First-principles data

P-type carriers in Ga4GeSb2Te (space group I-42m, #121) was studied in HSE06 + SOC, where its highest power factor over relaxation time (with a coefficient of at least 100 microvolt per K, 300 K) equals 4.4 ×10¹⁰ W/(m K² s), its highest power factor over relaxation time (with a coefficient of at least 100 microvolt per K, 600 K) equals 15 ×10¹⁰ W/(m K² s) and its highest power factor over relaxation time (with a coefficient of at least 100 microvolt per K, 900 K) equals 35 ×10¹⁰ W/(m K² s).